## InTi₂C MAX phase
isotropic Eliashberg theory in r2SCAN results
superconducting temperature by isotropic Eliashberg theory in r2SCAN: 0.0 K
measured: superconducting temperature 3.1 K